{"formula": "hexagonal MnY₄OS₆", "sg": "P6₃mc, no. 186", "xc": "r2SCAN and HSE06", "frequency of the strongest IR mode [cm^-1]": 182, "I_IR of the strongest band [km/mol]": 2105, "total infrared intensity [km/mol]": 8035, "highest polar LO phonon frequency [cm^-1]": 470}
{"formula": "orthorhombic NbZr₂Ge₆", "sg": "C222, no. 21", "xc": "r2SCAN", "ε″ (interband, 3 eV)": 20, "ε″ (interband, 5 eV)": 15}
{"formula": "triclinic SeF", "sg": "P1, no. 1", "xc": "r2SCAN and r2SCAN+rVV10", "static relative permittivity": 5.9}
{"formula": "orthorhombic ZrBiO₄", "sg": "Cmmm, no. 65", "xc": "r2SCAN", "magnitude of the Zr quadrupole coupling constant [MHz]": 41.5, "frequency of the uppermost Zr NQR line [MHz]": 12.2}
{"formula": "BaAgP(0001) with a HfRu(111) overlayer", "xc": "r2SCAN+rVV10", "remark": "this method failed a lab check: work of separation", "interface separation energy [J m⁻²]": 2.15}
{"formula": "Ba4SrMg5", "sg": "P4/mmm", "xc": "r2SCAN", "EFG tensor eigenvalue V_zz for Sr [×10²¹ V/m²]": 1.84, "Sr quadrupolar asymmetry parameter η_Q": 0.00, "magnitude of the Sr quadrupole coupling constant [MHz]": 13.5, "frequency of the uppermost Sr NQR line [MHz]": 2.26}
{"formula": "Sc2Cu4SiGeC2", "sg": "Amm2", "xc": "HSE06", "atomic volume [Å^3/atom]": 13.5}
{"formula": "Ca2Rh2In7Sn", "sg": "P1", "case": "close pair", "xc": "optB88-vdW", "density of electronic states g(E) within roughly 0.4 eV on either side of the Fermi level [states/eV per atom]": 0.297}
{"formula": "trigonal Ti₂HfBa₃O₉", "sg": "P3̄m1, no. 164", "xc": "r2SCAN", "K/G": 1.55, "longitudinal sound velocity [km s⁻¹]": 6.90, "transverse sound velocity [km s⁻¹]": 4.06, "v_m [km s⁻¹]": 4.50, "Θ_D [K]": 566, "lower limit of lattice thermal conductivity [W/m·K]": 1.5}
{"formula": "junction between In₀.₃₁₂₅Ga₀.₆₈₇₅As₀.₇₅Sb₀.₂₅ and In₀.₃₇₅Al₀.₅₆₂₅Ga₀.₀₆₂₅As grown on In₀.₂₅Al₀.₇₅As(001)", "xc": "HSE06 + spin-orbit coupling", "conduction band offset ΔE_c (positive if lower in In₀.₃₁₂₅Ga₀.₆₈₇₅As₀.₇₅Sb₀.₂₅) [eV]": 0.430, "valence band offset ΔE_v (positive if lower in In₀.₃₇₅Al₀.₅₆₂₅Ga₀.₀₆₂₅As) [eV]": 0.657, "computed band gap of In₀.₃₁₂₅Ga₀.₆₈₇₅As₀.₇₅Sb₀.₂₅ [eV]": 0.542, "computed band gap of In₀.₃₇₅Al₀.₅₆₂₅Ga₀.₀₆₂₅As [eV]": 1.63}
{"formula": "TlHg2AlCl4", "sg": "P1", "xc": "r2SCAN+rVV10", "E_hull [meV atom⁻¹]": 74, "cohesive energy E_c [eV atom⁻¹]": 2.81, "ρ_calc [g/cc]": 5.66, "formation enthalpy with spin-orbit coupling [eV atom⁻¹]": -1.166}
{"formula": "olivine-type Ca₂SiSe₄", "xc": "r2SCAN + spin-orbit coupling", "valence-band spin splitting Δ_v [meV]": 0.00, "spin-splitting parameter α of the valence band [eV Å]": 0.00, "spin-orbit-induced spin splitting in the conduction band [meV]": 0.00, "spin-splitting parameter α of the conduction band [eV Å]": 0.00}
{"formula": "monoclinic GaNb₅", "sg": "P2/m, no. 10", "case": "uniaxial strain ε = +1.5% along [100]", "xc": "r2SCAN", "lowest zone-center optical phonon frequency (negative if imaginary) [cm^-1]": 95.75}
{"formula": "trigonal Nb₂C", "sg": "P3̄m1, no. 164", "xc": "r2SCAN", "dω/dP of the highest-frequency phonon [cm-1/GPa]": 3.1, "mode Grüneisen parameter of the highest-frequency phonon": 1.19, "lowest mode Grüneisen parameter γ_i, excluding modes below 50 cm-1": 1.19, "bulk modulus (K) [GPa]": 233}
{"formula": "hexagonal Ru₃Mo", "sg": "P6̄m2, no. 187", "xc": "r2SCAN", "resistivity at 300 K with current parallel to a [micro-ohm cm]": 16, "electrical resistivity along the c axis at 300 K [micro-ohm cm]": 22}
{"formula": "rhombohedral CdNi₂Ba", "sg": "R3̄m, no. 166", "case": "constrained to the BaRh₂Cd lattice", "xc": "r2SCAN", "lowest zone-center optical phonon frequency (negative if imaginary) [cm^-1]": 42.37}